First-principles data

[r2SCAN+rVV10] NdAuAs2 (#119) (remark: 4f moments left out): total magnetic moment = 0.00 μB/formula unit
[r2SCAN] LaRhSi2B (#107): total spin moment = 0.00 μB/formula unit
[r2SCAN+rVV10] Ca2Pb2MgSnTe6 (#12): total spin moment = 0.00 μB per formula unit
[r2SCAN+rVV10] K2PtP2 (#63): net magnetic moment = 0.00 μB/formula unit
[r2SCAN] NaLiVF6 (#1) (remark: another spin order may be lower): total magnetic moment = 1.00 μB per formula unit
[r2SCAN] NbReO6 (#146): net magnetic moment = 0.00 μB/formula unit
[r2SCAN+rVV10] Cs2Br3Cl3 (#11): net moment = 0.00 μB/formula unit
[optB86b-vdW] TiW2O8 (#12): total magnetic moment per formula unit = 0.00 μB
[r2SCAN+rVV10] RbCuTe2 (P21/c): magnetic moment per formula unit = 0.00 μB
[rev-vdW-DF2] VTe2 (#186) (remark: another spin order may be lower): net magnetic moment per f.u. = 0.79 Bohr magnetons
[r2SCAN] AcAmB12 (P4/mmm): net magnetic moment = 0.00 μB/formula unit
[r2SCAN] MnTi2O4 (#227) (remark: another spin order may be lower): total magnetic moment per formula unit = 5.55 μB
[r2SCAN+U] AgMnAs2O7 (#5): total spin moment per formula unit = 0.00 μB
[PBE] W7Co (#65) (remark: another spin order may be lower): magnetic moment = 1.77 μB/formula unit
[r2SCAN] Sc5PdH4 (P4/mmm) (remark: the magnetic order is undecided): net moment per formula unit = 1.95 μB
[r2SCAN+rVV10] LuBiO3 (R3c): magnetic moment per formula unit = 0.00 μB
[r2SCAN] Ba3ScMn2O9 (#164): net magnetic moment = 0.00 μB per formula unit
[PBE+U] MnCu2V2O8 (#2): magnetic moment = 0.00 μB/formula unit
[PBEsol] CaLaN2H (R3m): total spin moment = 0.00 μB/formula unit
[r2SCAN] CoRu2B2 (#127): net magnetic moment = 0.00 μB per formula unit
[r2SCAN+U] Sr3Co3O8 (#147): net magnetic moment per f.u. = 7.0 Bohr magnetons
[rSCAN] Ba2Sc2MnO6 (#139) (remark: another spin order may be lower): magnetic moment = 4.16 μB/formula unit
[r2SCANh] SrGa2O3Cl2 (#147): net magnetic moment = 0.00 μB per formula unit
[rev-vdW-DF2] CeLiGe (#194) (remark: another spin order may be lower): magnetic moment = 0.8 μB/formula unit
[r2SCAN] Li2YBO4 (#121): net magnetic moment = 0.00 μB/formula unit
[HSE06] TiPTe3 (#148) (remark: another spin order may be lower): net moment = 1.13 μB/formula unit
[r2SCAN] Ni3OsIr2Pt2 (#25): total spin moment per formula unit = 2.66 μB
[r2SCAN] K4BiPu3O12 (#139): magnetic moment = 5.0 μB per formula unit
[HSE06] orthorhombic Sr2Ge (Pnma): total magnetic moment = 0.00 μB/formula unit
[r2SCAN] Bi31RhO32Se16 (#99): total magnetic moment per formula unit = 0.00 μB
[PBE+U] Ba2SrMn3O9 (#194): net magnetic moment per f.u. = 0.00 Bohr magnetons
[r2SCAN] DyS (#194) (remark: 4f moments left out): net magnetisation = 0.00 μB per formula unit